Calculated properties

DFT (r2SCAN) gives a random alloy of CuGa0.375B0.625Se2 (I-42d) a mean nearest-neighbour Ga–Se distance of 2.40 Å and a mean nearest-neighbour B–Se distance of 2.11 Å. DFT (r2SCAN) predicts that a randomly mixed alloy of CuB0.5Al0.5Se2 (I-42d) has a mean nearest-neighbour Al–Se distance of 2.39 Å and a mean nearest-neighbour B–Se distance of 2.11 Å. DFT (r2SCAN) predicts that a randomly mixed alloy of Ti2Al0.75Ga0.25C (P63/mmc) has a mean nearest-neighbour Ti–Al distance of 2.87 Å, a mean nearest-neighbour Ti–Ga distance of 2.86 Å, a ⟨dNN(Al–Al)⟩ of 3.05 Å, a mean nearest-neighbour Al–Ga distance of 3.06 Å and a ⟨dNN(Ga–Ga)⟩ of 3.10 Å. r²SCAN+rVV10 gives a randomly mixed alloy of Zr0.103Ti0.897S2 (P-3m1) a mean nearest-neighbour Ti–S distance of 2.42 Å and a mean nearest-neighbour Zr–S distance of 2.53 Å. DFT (r2SCAN) predicts that a randomly mixed alloy of YGa0.5Ge0.5 (Cmcm) has a ⟨dNN(Ge–Ge)⟩ of 2.68 Å, a mean nearest-neighbour Ge–Ga distance of 2.61 Å and a ⟨dNN(Ga–Ga)⟩ of 2.58 Å. r²SCAN+U predicts that a randomly mixed alloy of CaVScO4 (P21/c) has a mean nearest-neighbour V–O distance of 2.06 Å and a mean nearest-neighbour Sc–O distance of 2.11 Å. DFT (r2SCAN) gives a random alloy of Co0.5Ni0.5Si (P213) a ⟨dNN(Co–Co)⟩ of 2.74 Å, a mean nearest-neighbour Co–Ni distance of 2.72 Å, a mean nearest-neighbour Co–Si distance of 2.35 Å, a ⟨dNN(Ni–Ni)⟩ of 2.70 Å and a mean nearest-neighbour Ni–Si distance of 2.38 Å. DFT (r2SCAN) gives a randomly mixed alloy of Cu3AsS1.5Se2.5 (I-42m) a mean nearest-neighbour Cu–S distance of 2.27 Å, a mean nearest-neighbour Cu–Se distance of 2.40 Å, a mean nearest-neighbour As–S distance of 2.31 Å and a mean nearest-neighbour As–Se distance of 2.43 Å.